DFT results

Compound	Symmetry	Theory	Result
FeNiGaAl	F-43m	r2SCAN meta-GGA	Fe 3d partial density of states at the Fermi level per eV per Fe atom 0.98; Ni 3d partial density of states at the Fermi level per eV per Ni atom 0.30; Ga 4s partial density of states at the Fermi level per eV per Ga atom 0.015; Ga 4p partial density of states at the Fermi level per eV per Ga atom 0.16; Al 3p partial density of states at the Fermi level per eV per Al atom 0.15
Amm2 KNbO3(010) on Pm-3m SrZrO3(110), fit 2	-	r2SCAN+rVV10	work of separation 2.60 J/m²; shortest interatomic distance across the interface 2.03 angstrom; interface dipole 0.503 eV
cubic BaBiO3	Fm-3m	r2SCAN meta-GGA	CIELAB lightness L* 36; a* 21; colour coordinate b* -9; CIE 1976 a,b chroma 23
Bi(OH)Te·2H2O	Cm	HSE06 with spin-orbit coupling	single-axis share of the spin texture at the conduction band minimum in HSE06 53 %; HSE06 spin-splitting energy ΔE at the CBM 0.000 meV; HSE06 band-gap energy (SOC included) 1.15 eV; HSE06 VB-edge uniaxial spin fraction 96 %; valence-band-edge spin splitting calculated with HSE06 0.000 meV; coefficient of the k-linear term in the valence-band-edge spin splitting calculated with HSE06 0.05 eV Å